## Co2CrS4 (P-42m)
LDA+SOC results
net magnetic moment: 0.16 μB/atom

## Ba2LaF6 (Immm)
r2SCAN meta-GGA results
mean phonon frequency: 184 cm-1
Debye temperature of the mean phonon frequency: 352 K
widest phonon gap: 0 cm-1
zero point energy: 34.2 meV/atom
isochoric specific heat at 298 K: 0.395 J/(g K)

## CaBiAsO6 (P312)
HSE12 results
mean electron effective mass: 0.45 m_e

## LiBeBO3 (P-1), negative charge carriers (e⁻)
HSE06 + spin-orbit coupling results
Seebeck coefficient at 300 K (doping 1e+18 per cm³): -440 μV/K
Seebeck coefficient at 300 K (doping 1e+19 per cm³): -246 μV/K
Seebeck coefficient at 300 K (doping 1e+20 per cm³): -89 μV/K
Seebeck coefficient at 300 K (doping 1e+21 per cm³): -38 μV/K

## InGeTe2 (R-3m)
rev-vdW-DF2 results
volume: 29.5 Å³/atom

## K4Co3F12 (C2/m)
r2SCAN+U shifted to the HSE06 gap results
computed onset above band gap: 1.32 eV
onset of direct absorption at 10 per μm: 4.93 eV
direct absorption at 589 nm: 0.00 per μm
efficiency of an ideal solar cell 0.5 μm thick by direct absorption: 0.1 %

## Ca2AuO2Br (R-3m)
SevenNet-0 (machine-learned potential) results
lowest optical phonon at the zone centre (negative if imaginary): 62.84 cm⁻¹

## Ni3Ti-type ZrPt3
r2SCAN meta-GGA results
shear modulus: 108 GPa
Young's modulus: 283 GPa

## La2Pt8Sn (Amm2)
r2SCAN meta-GGA results
states at the Fermi level: 0.47 per eV per atom

## KAlSeTe (I212121)
DFT (PBEsol) results
volume: 31.9 Å³/atom

## glassy 36.1Al2O3·63.9HfO2
r2SCAN+rVV10 results
remark: a learned potential made the glass
density: 6.66 g/cm³

## CrMoCN(11-20) slab (P3m1), 4.2 Å slab
r2SCAN meta-GGA results
mean distance to the nearest neighbour: 1.958 Å
distance between the film's outermost nuclei: 2.776 Å
shortest distance between two atoms: 1.856 Å

## Mg2AgBr5 (Cmcm)
HSE06 hybrid DFT results
computed band gap: 3.63 eV

## Ge2SeS (Pmc21), electrons
HSE06 + spin-orbit coupling results
Seebeck coefficient at 300 K (doping 1e+18 per cm³): -570 μV/K
Seebeck coefficient at 300 K (doping 1e+19 per cm³): -374 μV/K
Seebeck coefficient at 300 K (doping 1e+20 per cm³): -189 μV/K
Seebeck coefficient at 300 K (doping 1e+21 per cm³): -50 μV/K

## BaRu2Sb2 (I4/mmm)
r2SCAN+rVV10 results
formation energy: -0.52 eV/atom

## BiCuOSe (P4/nmm)
r2SCAN shifted to the HSE06 gap results
refractive index at 589 nm (across c): 4.20
refractive index at 589 nm (along c): 4.27

## CuScOSe (P4/nmm)
r2SCAN meta-GGA results
mean on site force constant (Cu): 53 N/m
mean on site force constant (Sc): 177 N/m
mean on site force constant (O): 203 N/m
mean on site force constant (Se): 100 N/m

## Y5NiSe4 (I4/m)
SOGGA results
density of states within about 0.2 eV of the Fermi level: 0.687 states/eV per atom

## Ag3Ru(NH3)6(CN)6·2H2O (P-1)
r2SCAN+rVV10 shifted to the HSE06 gap results
computed onset above band gap: 2.32 eV
onset of direct absorption at 10 per μm: 4.76 eV
direct absorption at 589 nm: 0.00 per μm
efficiency of an ideal solar cell 0.5 μm thick by direct absorption: 1.6 %

## NbW9 (R-3m), (10-10) surface
r2SCAN meta-GGA results
surface energy: 3.65 J/m2

## Sr8Cr3N8 (C2/m)
r2SCAN meta-GGA results
bulk modulus: 63 GPa

## HfSe2 (R-3m)
HSE06 + spin-orbit coupling results
undoped Seebeck coefficient (600 K): 2 μV/K
undoped Seebeck coefficient (900 K): -46 μV/K

## ScIn2Se4 (R-3m)
r2SCAN+rVV10 results
field gradient Vzz (Sc): 0.01 ×10²¹ V/m²
field gradient Vzz (In): -2.70 ×10²¹ V/m²
field gradient's asymmetry (In): 0.00
quadrupole coupling size (In): 50.4 MHz
highest NQR line (In): 8.40 MHz

## NbIrZn (P-62m)
r2SCAN meta-GGA results
bulk modulus: 220 GPa